Task: estimate the r²SCAN result for Cr5Ge3C in P63/mcm.
Answer: magnetic moment 8.97 μB/formula unit

Q: What does PBE give for BLuN2 in R-3m, #166?
A: The magnetic moment is 0.00 μB/formula unit.

Q: What does PBE give for magnesium carbodiimide in P42/mmc, #131?
A: The magnetic moment is 0.00 μB/formula unit.

Task: estimate the r²SCAN result for B2H7K in Pnn2, #34.
Answer: magnetic moment 0.00 μB/formula unit

Task: estimate the r2SCAN+rVV10 result for BrCd2PSe2Zn2 in P1, #1.
Answer: magnetic moment 0.00 μB/formula unit

Q: What does r²SCAN give for EuPb in P4/mmm?
A: The magnetic moment is 0.00 μB/formula unit.

Task: estimate the r2SCAN+rVV10 result for AgCuGa2Se2Te2 in C2, #5.
Answer: magnetic moment 0.00 μB/formula unit

Task: estimate the WC result for Eu2STe in R-3m, #166.
Answer: magnetic moment 13.91 μB/formula unit

Task: estimate the r²SCAN result for CoNb in Pnma, #62.
Answer: magnetic moment 0.00 μB/formula unit

Task: estimate the r²SCAN result for RbCu4HgP2 in I4/mmm.
Answer: magnetic moment 0.00 μB/formula unit

Task: estimate the HSE06 result for BaCo2Ge in P63/mmc, #194 (remark: another spin order may be lower).
Answer: magnetic moment 3.95 μB/formula unit

Task: estimate the PBE+U result for LiNbO3-type NiO3Pb.
Answer: magnetic moment 0.00 μB/formula unit